Formula & Symmetry & Theory & Result \\
\hline
Sr2SeS & P4/nmm & r2SCAN+rVV10 & elastic constant (C11) 91.7 GPa; elastic constant (C12) 41.8 GPa; elastic constant (C13) 16.4 GPa; elastic constant (C33) 118 GPa; elastic constant (C44) 24.9 GPa; elastic constant (C66) 50.6 GPa \\
Ir$_2$Pt$_3$V$_3$ & Immm & DFT (r2SCAN) & elastic constant (C44) 199 GPa; elastic constant (C55) 145 GPa; elastic constant (C66) 179 GPa \\
AgO$_{24}$P$_6$Sn$_4$ & P$\bar{1}$ & DFT (r2SCAN) & elastic constant (C45) -15.4 GPa; elastic constant (C46) 6.3 GPa; elastic constant (C56) 15.7 GPa \\
Ag$_6$F$_{14}$Zn$_3$ & P3 & DFT (r2SCAN) & elastic constant (C11) 87.2 GPa; elastic constant (C12) 54.4 GPa; elastic constant (C13) 55.4 GPa; elastic constant (C33) 72.2 GPa; elastic constant (C44) 15.7 GPa; elastic constant (C14) 1.4 GPa \\
Mn4Se2S3 & C2/m & DFT (r2SCAN) & elastic constant (C46) -0.2 GPa \\
PrCoC$_{2}$ & Cc, monoclinic & DFT (r2SCAN) & elastic constant (C11) 278 GPa; elastic constant (C12) 100 GPa; elastic constant (C13) 96.5 GPa; elastic constant (C22) 273 GPa; elastic constant (C23) 96.1 GPa; elastic constant (C33) 357 GPa \\
BCaSi & P$\bar{6}$m2 & DFT (r2SCAN) & elastic constant (C11) 267 GPa; elastic constant (C12) 54.0 GPa; elastic constant (C13) 31.2 GPa; elastic constant (C33) 158 GPa; elastic constant (C44) 73.1 GPa \\
Sr5CaSb4 & C2/m & r2SCAN+rVV10 & elastic constant (C11) 38.0 GPa; elastic constant (C12) 29.7 GPa; elastic constant (C13) 7.8 GPa; elastic constant (C22) 61.2 GPa; elastic constant (C23) 19.4 GPa; elastic constant (C33) 80.6 GPa \\
As$_2$InPd$_7$ & I4/mmm & DFT (r2SCAN) & elastic constant (C11) 200 GPa; elastic constant (C12) 130 GPa; elastic constant (C13) 135 GPa; elastic constant (C33) 185 GPa; elastic constant (C44) 54.4 GPa; elastic constant (C66) 45.3 GPa \\
CuC$_3$NH$_4$I & P$\bar{1}$ & r2SCAN+rVV10 & elastic constant (C44) 18.1 GPa; elastic constant (C55) 8.4 GPa; elastic constant (C66) 8.8 GPa; elastic constant (C14) -0.5 GPa; elastic constant (C15) 0.7 GPa; elastic constant (C16) 0.0 GPa \\
ErTl & Pm$\bar{3}$m & DFT (r2SCAN) & elastic constant (C11) 74.2 GPa; elastic constant (C12) 58.6 GPa; elastic constant (C44) 34.5 GPa \\
Mg4Rh3Cu & I4/mmm & DFT (r2SCAN) & elastic constant (C11) 204 GPa; elastic constant (C12) 51.8 GPa; elastic constant (C13) 88.0 GPa; elastic constant (C33) 165 GPa; elastic constant (C44) 77.1 GPa; elastic constant (C66) 40.0 GPa \\
BrMoO$_4$Pr & P$\bar{1}$ & DFT (r2SCAN) & elastic constant (C11) 110 GPa; elastic constant (C12) 27.4 GPa; elastic constant (C13) 41.6 GPa; elastic constant (C22) 127 GPa; elastic constant (C23) 20.6 GPa; elastic constant (C33) 103 GPa \\
In$_2$SnSr$_8$ & C2/m & DFT (r2SCAN) & elastic constant (C44) 19.4 GPa; elastic constant (C55) 7.6 GPa; elastic constant (C66) 17.6 GPa; elastic constant (C15) -5.5 GPa; elastic constant (C25) 0.2 GPa; elastic constant (C35) -0.8 GPa \\
AlHf$_2$Pt$_9$ & P4/mmm & DFT (r2SCAN) & elastic constant (C11) 345 GPa; elastic constant (C12) 201 GPa; elastic constant (C13) 200 GPa; elastic constant (C33) 344 GPa; elastic constant (C44) 130 GPa; elastic constant (C66) 130 GPa \\
Ge$_4$HfNi$_4$Sc$_2$ & Immm & DFT (r2SCAN) & elastic constant (C11) 262 GPa; elastic constant (C12) 103 GPa; elastic constant (C13) 82.5 GPa; elastic constant (C22) 267 GPa; elastic constant (C23) 79.1 GPa; elastic constant (C33) 290 GPa \\
B$_2$F$_{10}$GdH & P2$_1$/m & DFT (r2SCAN) & elastic constant (C44) 32.8 GPa; elastic constant (C55) 34.9 GPa; elastic constant (C66) 22.5 GPa; elastic constant (C15) -2.9 GPa; elastic constant (C25) 5.7 GPa; elastic constant (C35) -4.9 GPa \\
InIr$_2$Mg$_2$RhY$_3$ & Amm2 & DFT (r2SCAN) & elastic constant (C11) 128 GPa; elastic constant (C12) 86.1 GPa; elastic constant (C13) 85.8 GPa; elastic constant (C22) 138 GPa; elastic constant (C23) 78.5 GPa; elastic constant (C33) 138 GPa \\
LaS$_3$Sb & P2$_1$/c & r2SCAN+rVV10 & elastic constant (C11) 37.1 GPa; elastic constant (C12) 20.8 GPa; elastic constant (C13) 17.9 GPa; elastic constant (C22) 80.8 GPa; elastic constant (C23) 24.9 GPa; elastic constant (C33) 46.0 GPa \\
Zr3Fe & C2/m & DFT (r2SCAN) & elastic constant (C44) 36.8 GPa; elastic constant (C55) 25.5 GPa; elastic constant (C66) 36.8 GPa; elastic constant (C15) -0.9 GPa; elastic constant (C25) 2.6 GPa; elastic constant (C35) -0.4 GPa \\
BaTeSe3 & Pnma & r2SCAN+rVV10 & elastic constant (C44) 12.3 GPa; elastic constant (C55) 24.1 GPa; elastic constant (C66) 9.9 GPa \\
Ag$_2$S$_5$Sb$_2$ & P$\bar{1}$ & DFT (r2SCAN) & elastic constant (C45) 3.8 GPa; elastic constant (C46) -7.3 GPa; elastic constant (C56) -0.9 GPa \\
La$_6$S$_5$Sn & C2/m & r2SCAN+rVV10 & elastic constant (C44) 62.7 GPa; elastic constant (C55) 63.5 GPa; elastic constant (C66) 44.0 GPa; elastic constant (C15) -27.5 GPa; elastic constant (C25) 26.3 GPa; elastic constant (C35) 0.0 GPa \\
Cu$_2$C$_4$N$_2$H$_3$SCl & P$\bar{1}$ & r2SCAN+rVV10 & elastic constant (C11) 40.2 GPa; elastic constant (C12) 25.2 GPa; elastic constant (C13) 14.4 GPa; elastic constant (C22) 57.8 GPa; elastic constant (C23) 11.8 GPa; elastic constant (C33) 48.2 GPa \\
LaRhSb & I4$_1$md & r2SCAN+rVV10 & elastic constant (C11) 133 GPa; elastic constant (C12) 69.0 GPa; elastic constant (C13) 88.2 GPa; elastic constant (C33) 162 GPa; elastic constant (C44) 27.9 GPa; elastic constant (C66) 25.0 GPa \\
MoNb$_6$Ti$_2$ & P$\bar{1}$ & DFT (r2SCAN) & elastic constant (C11) 217 GPa; elastic constant (C12) 143 GPa; elastic constant (C13) 134 GPa; elastic constant (C22) 235 GPa; elastic constant (C23) 131 GPa; elastic constant (C33) 222 GPa \\
Ho$_2$Mn$_{12}$P$_7$ & P$\bar{6}$ & DFT (r2SCAN) & elastic constant (C11) 195 GPa; elastic constant (C12) 34.3 GPa; elastic constant (C13) 43.6 GPa; elastic constant (C33) 167 GPa; elastic constant (C44) 85.0 GPa \\
ScMgNi2 & P4/mmm & DFT (r2SCAN) & elastic constant (C11) 139 GPa; elastic constant (C12) 89.1 GPa; elastic constant (C13) 82.1 GPa; elastic constant (C33) 136 GPa; elastic constant (C44) 53.0 GPa; elastic constant (C66) 72.1 GPa \\
O$_6$PdSnSr$_2$ & P2$_1$/c & DFT (r2SCAN) & elastic constant (C44) 77.4 GPa; elastic constant (C55) 72.8 GPa; elastic constant (C66) 73.5 GPa; elastic constant (C15) -6.1 GPa; elastic constant (C25) -4.5 GPa; elastic constant (C35) 9.3 GPa \\
In$_3$PtSr$_3$ & C2/m & DFT (r2SCAN) & elastic constant (C44) 27.6 GPa; elastic constant (C55) 25.2 GPa; elastic constant (C66) 13.0 GPa; elastic constant (C15) -3.1 GPa; elastic constant (C25) 6.8 GPa; elastic constant (C35) -1.5 GPa \\
AsClCo$_2$O$_4$ & P2$_1$/m & r2SCAN+U & elastic constant (C11) 126 GPa; elastic constant (C12) 56.4 GPa; elastic constant (C13) 60.8 GPa; elastic constant (C22) 175 GPa; elastic constant (C23) 81.2 GPa; elastic constant (C33) 123 GPa \\
AcBrCl2 & Pm & r2SCAN+rVV10 & elastic constant (C11) 41.6 GPa; elastic constant (C12) 26.0 GPa; elastic constant (C13) 19.2 GPa; elastic constant (C22) 67.3 GPa; elastic constant (C23) 27.5 GPa; elastic constant (C33) 44.8 GPa \\